Calculated properties

GGA-PBE run on iridium lead bismuth bromide (IrPbBi3Br2) in C2/m finished: total spin moment = 0.00 μB/formula unit
GGA-PBEsol run on barium magnesium gold silicide (BaMg2Au4Si2) in P4/mmm finished: total spin moment = 0.00 μB/formula unit
r²SCAN+rVV10 run on K4PdP2Cl2 in Ima2 finished: total spin moment = 0.00 μB/formula unit
GGA-PBE run on hafnium zirconium vanadium oxide (Hf2ZrVO8) in Pmm2 (remark: another spin order may be lower) finished: total spin moment = 1.00 μB/formula unit
r²SCAN run on tantalum molybdenum nitride (TaMo7N12) in Cm finished: total spin moment = 0.00 μB/formula unit
PBE0-1/3 run on CrBr2 in C2/m finished: total spin moment = 0.00 μB/formula unit
r²SCAN run on lanthanum boride (La7B) in P21/m finished: total spin moment = 0.09 μB/formula unit
r²SCAN run on manganese cobalt germanide (Mn5Co8Ge3) in Pm-3m finished: total spin moment = 23.00 μB/formula unit
r²SCAN run on C10H8Cl2CuI2N2 in P-1 (remark: other calculations of this phase find no net moment) finished: total spin moment = 1.0 μB/formula unit
r²SCAN run on zirconium copper phosphide (Zr2CuP) in P21/m finished: total spin moment = 0.00 μB/formula unit
HSE06 run on nickel molybdenum telluride (Ni2MoTe6) in C2/m (remark: not the ground state; doubtful: the cells may differ in a second way, such as a distortion that only some of them made, so their differences needn't come from the stated change) finished: total spin moment = 2.74 μB/formula unit
r²SCAN run on LaZn3As3 in Cm finished: total spin moment = 0.00 μB/formula unit
r²SCAN run on CdIn2GeN4 in I-42m finished: total spin moment = 0.00 μB/formula unit
r²SCAN run on CuZnSiB3S8 in P-4 finished: total spin moment = 0.00 μB/formula unit
r²SCAN run on zirconium molybdenum nickel silicide (Zr18Mo8NiSi) in P-6m2 finished: total spin moment = 0.00 μB/formula unit
GGA-PBEsol run on intermetallic PtNi3 in R-3m finished: total spin moment = 2.33 μB/formula unit
r²SCAN run on cadmium beryllium sulfide (Cd3BeS8) in R3 finished: total spin moment = 0.00 μB/formula unit
r²SCAN run on Co6SiGe in Fm-3m (remark: another spin order may be lower) finished: total spin moment = 9.51 μB/formula unit
r²SCAN run on potassium sodium cobalt fluoride (K3NaCo2F8) in P-3m1 (remark: another spin order may be lower) finished: total spin moment = 6.01 μB/formula unit
HSE06 run on intermetallic Co5Pt4Ni in Pmmm finished: total spin moment = 12.84 μB/formula unit
r²SCAN run on Pm2InTe in Cmcm (remark: 4f moments left out) finished: total spin moment = 0.00 μB/formula unit
GGA-PBE run on scandium ruthenium boride (Sc2RuB6) in Cmmm finished: total spin moment = 0.00 μB/formula unit
GGA-PBEsol run on intermetallic Ta5VCo10 in Immm (remark: another spin order may be lower) finished: total spin moment = 1.33 μB/formula unit
r²SCAN run on hafnium titanium iridium oxide (Hf7Ti16IrO48) in P1 (remark: the magnetic order is undecided) finished: total spin moment = 1.00 μB/formula unit
PBEsol+SOC run on MnGe2I6 in C2/m (remark: another spin order may be lower) finished: total spin moment = 5.00 μB/formula unit
GGA-PBEsol run on intermetallic MnFeCoIn in F-43m (remark: another spin order may be lower) finished: total spin moment = 5.41 μB/formula unit
r²SCAN run on potassium strontium neptunium oxide (K3Sr2NpO6) in C2/m finished: total spin moment = 2.00 μB/formula unit
r²SCAN run on titanium niobium tungsten carbide (TiNb2W2C5) in R-3m finished: total spin moment = 0.00 μB/formula unit
r²SCAN+rVV10 run on TeO2 in P-3 finished: total spin moment = 0.00 μB/formula unit
HSE03 run on Sn2NiF6 in P-3 (remark: other calculations of this phase find no net moment) finished: total spin moment = 2.00 μB/formula unit
GGA-PBEsol run on iron zinc silicide (Fe6ZnSi) in R-3m (remark: another spin order may be lower) finished: total spin moment = 11.40 μB/formula unit
GGA-PBE run on Mn3Co3As2S in P-62m finished: total spin moment = 8.52 μB/formula unit